Calculated properties

At the DFT-r2SCAN level, TiTaCr (C2, #5) shows a net moment of 0.0 μB per atom. At the r2SCAN+U level, ZnSO<sub>4</sub> (Cmcm, #63) shows a net moment of 0.0 μB per atom. According to DFT-r2SCAN, V<sub>2</sub>Ga (Pnma, #62) has a net moment of 0.0 μB per atom. At the DFT-HSE06 level, MgMn2O3 (Immm) (remark: not the ground state) shows a net moment of 1.7 μB per atom. According to DFT-r2SCAN, Li<sub>3</sub>Pu<sub>2</sub>Cl<sub>8</sub> (P-1, #2) has a net moment of 0.8 μB per atom. According to DFT-r2SCAN, CoPd12Pt3 (P4/mmm) has a net moment of 0.5 μB per atom. At the r2SCAN+U level, SrFe<sub>2</sub>O<sub>4</sub> (P2<sub>1</sub>/m, #11) shows a net moment of 0.0 μB per atom. At the PBE0 level, GdY<sub>17</sub>Ga<sub>6</sub>O<sub>36</sub> (Cm, #8) (remark: the magnetic order is undecided) shows a net moment of 0.1 μB per atom. According to DFT-r2SCAN, KGdF<sub>4</sub> (Pnma, #62) has a net moment of 1.2 μB per atom. According to DFT-r2SCAN, Ti<sub>6</sub>Nb<sub>2</sub>Al (C2/m, #12) has a net moment of 0.0 μB per atom. At the rev-vdW-DF2 level, Sb5Te11 (R-3m) shows a net moment of 0.0 μB per atom. At the DFT-r2SCAN level, RbTlNpF<sub>6</sub> (P-31c, #163) shows a net moment of 0.0 μB per atom. At the r2SCAN+U level, CaFeMoO<sub>4</sub> (Pmc2<sub>1</sub>, #26) shows a net moment of 0.0 μB per atom. At the DFT-PBEsol level, Ba<sub>2</sub>CoPO<sub>6</sub> (Fm-3m, #225) (antiferromagnetic order between adjacent (001) planes) shows a net moment of 0.0 μB per atom. At the r2SCAN+rVV10 level, B2S2O9 (C2) shows a net moment of 0.0 μB per atom. At the DFT-r2SCAN level, TiFe<sub>5</sub>Al<sub>4</sub> (P4/mmm, #123) shows a net moment of 0.0 μB per atom.